Simulation summary

We ran r2SCAN on MnRh₄CuIn₂ (space group P4/mmm) and found that its ρλ figure of merit along the worst transport axis is 13.9 ×10⁻¹⁶ Ω m².
We ran r2SCAN on Ca₂Rh₄Sb₃As (space group P4̄m2) and found that its ρλ figure of merit along the worst transport axis is 74.8 ×10⁻¹⁶ Ω m².
When YSc₂Ni₉ (space group R3̄m) is calculated with r2SCAN, the ρλ figure of merit along the worst transport axis is 21.2 ×10⁻¹⁶ Ω m² and the degree of transport spin polarisation is 8 %.
We ran r2SCAN on La₂Pd₃AuSn₂ (space group P3m1) and found that its ρλ figure of merit along the worst transport axis is 26.3 ×10⁻¹⁶ Ω m².
We ran r2SCAN on CaAu₄Al (space group Cmcm) and found that its ρλ figure of merit along the worst transport axis is 24.9 ×10⁻¹⁶ Ω m².
When tantalum hemicarbide (Ta₂C) (space group P3̄1m) is calculated with r2SCAN, the ρλ figure of merit along the worst transport axis is 22.2 ×10⁻¹⁶ Ω m².
When MgRh₂In₂ (space group Imma) is calculated with r2SCAN, the ρλ figure of merit along the worst transport axis is 22.7 ×10⁻¹⁶ Ω m².
When Y5AgAu4 (space group P4/mmm) is calculated with r2SCAN, the ρλ figure of merit along the worst transport axis is 16.5 ×10⁻¹⁶ Ω m².
We ran r2SCAN on Mg₄TaRh₅ (space group P4/mmm) and found that its ρλ figure of merit along the worst transport axis is 23.1 ×10⁻¹⁶ Ω m².
When RhAuSn₄ (space group Pbam) is calculated with r2SCAN, the ρλ figure of merit along the worst transport axis is 23.4 ×10⁻¹⁶ Ω m².
When Mg₂CuAu₄In (space group R3̄m) is calculated with r2SCAN, the ρλ figure of merit along the worst transport axis is 11.9 ×10⁻¹⁶ Ω m².
When CaInP (space group P4/nmm) is calculated with r²SCAN+rVV10, the ρλ figure of merit along the worst transport axis is 66.8 ×10⁻¹⁶ Ω m².
When La₂IrPt₄Ga₃ (space group P4̄m2) is calculated with r2SCAN, the ρλ figure of merit along the worst transport axis is 22.8 ×10⁻¹⁶ Ω m².
When Mn5Ge3B (space group P63/mcm) is calculated with r2SCAN, the ρλ figure of merit along the worst transport axis is 23.7 ×10⁻¹⁶ Ω m² and the degree of transport spin polarisation is 8 %.
When NdRh₃Si₂ (space group Imma) is calculated with r2SCAN, the ρλ figure of merit along the worst transport axis is 53.7 ×10⁻¹⁶ Ω m².
When Ba₇In(BO₃)₆ (space group R3̄) is calculated with r2SCAN, the ρλ figure of merit along the worst transport axis is 494 ×10⁻¹⁶ Ω m² and the degree of transport spin polarisation is -100 %.
We ran r2SCAN on Ca₂AlRhO₆ (space group P2₁/c) and found that its ρλ figure of merit along the worst transport axis is 36.1 ×10⁻¹⁶ Ω m² and its degree of transport spin polarisation is -100 %.
We ran r²SCAN+rVV10 on Ba₈Pd₃Cu (space group R3̄m) and found that its ρλ figure of merit along the worst transport axis is 42.7 ×10⁻¹⁶ Ω m² and its degree of transport spin polarisation is 52 %.
When SrMg₆Zn₂ (space group P4/mmm) is calculated with r2SCAN, the ρλ figure of merit along the worst transport axis is 12.9 ×10⁻¹⁶ Ω m².
We ran r2SCAN on YBiPuO2 (space group I4mm) and found that its ρλ figure of merit along the worst transport axis is 215 ×10⁻¹⁶ Ω m² and its degree of transport spin polarisation is -51 %.
We ran r²SCAN+U on rutile molybdenum dioxide and found that its ρλ figure of merit along the worst transport axis is 70.4 ×10⁻¹⁶ Ω m² and its degree of transport spin polarisation is 100 %.
When Sr2Pd4AgSb3 (space group P-4m2) is calculated with r2SCAN, the ρλ figure of merit along the worst transport axis is 27.0 ×10⁻¹⁶ Ω m².
We ran r2SCAN on Ti₂MnPtC (space group P4/mmm) and found that its ρλ figure of merit along the worst transport axis is 39.6 ×10⁻¹⁶ Ω m².
We ran r2SCAN on Hf₂Rh₃Pd₃ (space group Pmmm) and found that its ρλ figure of merit along the worst transport axis is 14.6 ×10⁻¹⁶ Ω m² and its degree of transport spin polarisation is -19 %.